Si replacing Hf paired with interstitial O in ordered Hf0.5Zr0.5O2 in Pc, no. 7 (ordered alloy structure) was studied in HSE06, where its metastable (+2/+1) thermodynamic transition level above the valence band edge equals 1.29 eV, its metastable (+2/+1) thermodynamic transition level below the conduction band edge equals 4.30 eV, its metastable (+1/0) thermodynamic transition level above the valence band edge equals 1.22 eV, its metastable (+1/0) thermodynamic transition level below the conduction band edge equals 4.36 eV, its metastable (0/-1) thermodynamic transition level above the valence band edge equals 2.95 eV and its metastable (0/-1) thermodynamic transition level below the conduction band edge equals 2.64 eV.

Within PBE0, C replacing O in baddeleyite (ZrO2) (remark: the host may rearrange around C_O(+4)) is found to have a metastable (+5/+4) thermodynamic transition level above the valence band edge of 2.28 eV.

Within HSE06, Si replacing Hf paired with a F interstitial in monoclinic HfO2 (remark: Si_Hf–F_i(+2) can rearrange into a lower defect; Si_Hf–F_i can rearrange into a lower defect; the host may rearrange around Si_Hf–F_i(+2)) is found to have a metastable (+2/+1) thermodynamic transition level above the valence band edge of 0.49 eV and a metastable (+2/+1) thermodynamic transition level below the conduction band edge of 5.20 eV.

Within r2SCAN, F replacing O paired with P replacing Si in HfSiO4 in I4_1/amd, no. 141 (remark: some electrons of F_O–P_Si(-6) may be the host's own; F_O–P_Si(-6) may not be converged; the host may rearrange around F_O–P_Si(-6)) is found to have a metastable (-5/-6) thermodynamic transition level above the valence band edge of 5.27 eV.

Within HSE06, Y replacing Al paired with an Al-site vacancy in alpha-Al2O3 in R-3c, no. 167 (remark: Y_Al–v_Al can rearrange into a lower defect) is found to have a metastable (-1/-2) thermodynamic transition level above the valence band edge of 1.99 eV, a metastable (-1/-2) thermodynamic transition level below the conduction band edge of 6.12 eV, a metastable (-2/-3) thermodynamic transition level above the valence band edge of 1.95 eV and a metastable (-2/-3) thermodynamic transition level below the conduction band edge of 6.15 eV.